{"formula": "Pb0.486Sn0.514Te", "sg": "Fm-3m", "case": "statistically disordered mixed crystal", "xc": "HSE", "calculated band-gap energy [eV]": 0.6}
{"formula": "KEu(NH2)4", "sg": "C2/c", "xc": "HSE", "calculated band-gap energy [eV]": 2.5}
{"formula": "MgV4O10", "sg": "P-1", "xc": "HSE", "calculated band-gap energy [eV]": 3.2}
{"formula": "Ba2Ca2P2O", "sg": "I4/mmm", "xc": "HSE", "calculated band-gap energy [eV]": 1.1}
{"formula": "SnO2", "sg": "Fd-3m", "observed": "SnO2 (rutile, P42/mnm): band gap 3.5 eV", "xc": "r²SCAN", "calculated band-gap energy [eV]": 2.6}
{"formula": "CuMnBr3", "sg": "P2_1/m", "xc": "HSE", "calculated band-gap energy [eV]": 3.3}
{"formula": "Zr2AgIn", "sg": "Cmmm", "xc": "HSEsol+SOC", "calculated band-gap energy [eV]": 0.0}
{"formula": "Na2CrVSe4", "sg": "P2/m", "xc": "HSE", "calculated band-gap energy [eV]": 1.1}
{"formula": "Pb2Bi2Te4S", "sg": "P-3m1", "xc": "HSE", "calculated band-gap energy [eV]": 1.0}
{"formula": "VNiSi3", "sg": "P2/m", "xc": "HSE", "remark": "doubtful: the cell isn't fully relaxed", "calculated band-gap energy [eV]": 0.0}
{"formula": "Y5PTe4", "sg": "I4/mmm", "xc": "HSE", "calculated band-gap energy [eV]": 0.0}
{"formula": "Ge2SbTeSe2", "sg": "Pm", "xc": "HISS+SOC", "calculated band-gap energy [eV]": 0.0}